DFT results

At the r2SCAN level, Si7C [Pm] shows a unit cell volume of 138.4 Å³, a number of formula units Z of 1 and a volume per atom of 17.30 Å³.